formula & symmetry & theory & result & experiment \\
\hline
Cu3Se4 & C2/m, No. 12 & DFT-r2SCAN & shear modulus 17.7 GPa; Young's modulus 49.4 GPa; Poisson ratio 0.39; density 6.45 g/cm³; hydrostatic bulk modulus 75.7 GPa; universal anisotropy index 2.7 & - \\
CaV3O8 & C2/m, No. 12 & r2SCAN+U+rVV10 & shear modulus 41 GPa; Young's modulus 103 GPa & - \\
CaSnF4 & P4/mmm & DFT-r2SCAN & shear modulus 31 GPa; Young's modulus 83 GPa & - \\
Sc3Fe7Al2 & R-3m & DFT-r2SCAN & shear modulus 72.7 GPa; Young's modulus 179 GPa; Poisson ratio 0.23; density 5.48 g/cm³; hydrostatic bulk modulus 112 GPa; universal anisotropy index 0.12 & - \\
Mg5O4(OH)2 & R-3m, No. 166 & r2SCAN+rVV10 & shear modulus 86 GPa; Young's modulus 205 GPa & - \\
ScPtCuZn & F-43m, No. 216 & DFT-r2SCAN & shear modulus 30.6 GPa; Young's modulus 85.5 GPa; Poisson ratio 0.40; density 10 g/cm³; hydrostatic bulk modulus 137 GPa; universal anisotropy index 2.9 & - \\
η-carbide-type Zr4Pt2O & - & DFT-r2SCAN & shear modulus 59 GPa; Young's modulus 159 GPa & - \\
ThHfSnO6 & Pna21, No. 33 & DFT-r2SCAN & shear modulus 81 GPa; Young's modulus 212 GPa & - \\
Co2TiIn & Fm-3m, No. 225 & DFT-r2SCAN & shear modulus 90.3 GPa; Young's modulus 225 GPa; Poisson ratio 0.25; density 8.30 g/cm³; hydrostatic bulk modulus 149 GPa; universal anisotropy index 0.22 & - \\
xenotime-type lutetium orthoarsenate & - & DFT-r2SCAN & shear modulus 67.8 GPa; Young's modulus 177 GPa; Poisson ratio 0.31; density 6.91 g/cm³; hydrostatic bulk modulus 148 GPa; universal anisotropy index 1.7 & - \\
Sc2Ga3Si2 & C2/m, No. 12 & DFT-r2SCAN & shear modulus 63.9 GPa; Young's modulus 156 GPa; Poisson ratio 0.22; density 4.96 g/cm³; hydrostatic bulk modulus 91.9 GPa; universal anisotropy index 0.17 & - \\
Sc(OH)Br2·5H2O & P-1 & r2SCAN+rVV10 & shear modulus 8.5 GPa; Young's modulus 22.7 GPa; Poisson ratio 0.33; density 2.30 g/cm³; hydrostatic bulk modulus 18.7 GPa; universal anisotropy index 2.2 & - \\
Eu2PI & R-3m, No. 166 & r2SCAN+rVV10 & shear modulus 25.2 GPa; Young's modulus 61.1 GPa; Poisson ratio 0.21; density 6.18 g/cm³; hydrostatic bulk modulus 35.5 GPa; universal anisotropy index 0.82 & - \\
Ti3Ta2Ge3 & P63/mcm & DFT-r2SCAN & shear modulus 66.8 GPa; Young's modulus 175 GPa; Poisson ratio 0.31; density 9.01 g/cm³; hydrostatic bulk modulus 155 GPa; universal anisotropy index 0.82 & - \\
ZrCr3 & R-3m, No. 166 & DFT-r2SCAN & shear modulus 56.6 GPa; Young's modulus 139 GPa; Poisson ratio 0.23; density 6.30 g/cm³; hydrostatic bulk modulus 84.1 GPa; universal anisotropy index 0.56 & - \\
LuSI & Pmmn & r2SCAN+rVV10 & shear modulus 17.4 GPa; Young's modulus 41.9 GPa; Poisson ratio 0.20; density 5.75 g/cm³; hydrostatic bulk modulus 16.2 GPa; universal anisotropy index 3.0 & LuSI (hexagonal): density 5.7 g/cm³ (X-ray density) \\